Within PBEsol, CaMnFeP2 in I-4m2 is found to have a volume of the unit cell (10 atoms) of 141.1 Å³ and a volume per atom of 14.11 Å³.
orthorhombic Mo3Rh4Ni in #35 was studied in PBEsol, where its conventional cell volume equals 221.8 Å³ and its number of formula units Z equals 2.
Within r2SCAN+U, monoclinic Cs4BiCu6SbF22 in #6 is found to have a unit cell volume (Z = 1) of 568.1 Å³.
Within r2SCAN, Mg15Os6Sb2H36 in Imm2 is found to have a volume of the unit cell of 1168 Å³, a number of atoms in the cell of 118 and a volume per atom of 9.900 Å³.
Within rev-vdW-DF2, rhombohedral ordered Sr0.5Ca0.5Cl2 in #166 is found to have a unit cell volume (hexagonal axes, 18 atoms) of 483.2 Å³ and a volume per atom of 26.84 Å³.
Within PBE, monoclinic ordered IrPtGe0.5Si1.5 in #6 is found to have a cell volume V (8 atoms) of 122.4 Å³.
tetragonal VO2 in #87 was studied in r2SCAN, where its unit-cell volume (Z = 8) equals 285.5 Å³.
Within r2SCAN+U, orthorhombic FrCrF5 in #62 is found to have a cell volume (Z = 4) of 499.5 Å³.
Within r2SCAN, rhombohedral Ba2CuAu in #160 is found to have a unit-cell volume (hexagonal axes) of 460.2 Å³ and a number of atoms in the cell of 12.
Within PBEsol, IrSe2 in Pnma is found to have a unit-cell volume of 465.8 Å³ and a number of atoms in the cell of 24.
Within LDA, hexagonal ZrCl3 in #193 is found to have a unit cell volume (Z = 2) of 196.1 Å³.
Within MACE-MPA-0 (machine-learned potential), orthorhombic Ti3Al5 in #47 is found to have a unit cell volume (Z = 1) of 127.6 Å³.
Within PBEsol, monoclinic In5AlAsP3Sb2 in #6 is found to have a cell volume (12 atoms) of 334.9 Å³ and a volume per atom of 27.91 Å³.
Within r2SCAN+rVV10+SOC, trigonal SrCaNCl in #164 is found to have a unit-cell volume (8 atoms) of 165.2 Å³.
cubic NiPS in #198 was studied in r2SCAN, where its volume of the unit cell equals 170.0 Å³, its number of atoms in the cell equals 12 and its volume per atom equals 14.17 Å³.
Within r2SCAN+U, trigonal BaCd2V2O8 in #147 is found to have a conventional cell volume of 242.1 Å³ and a number of atoms in the cell of 13.